Calculated properties

Mn<sub>2</sub>Ni<sub>4</sub>AlSi in #166
functional: DFT-r2SCAN
net magnetic moment: 9.00 μB/formula unit

LiBaCl3 in P4/mbm
functional: DFT-HSE06
magnetic moment per formula unit: 0.00 μB